Simulation summary

intermetallic ZnGa6Sn (space group P4/mmm, no. 123); DFT (r2SCAN); bare conduction-electron plasma energy Ep: 10.71 eV; lowest bare plasma energy over all polarisations: 10.55 eV; ħω of the lowest plasmon: 13.62 eV; plasmonic FOM (−Re ε/Im ε) at 633 nm: 2.8; percentage of solar radiation absorbed by an opaque slab: 8 %; VLT (10 nm film): 9 %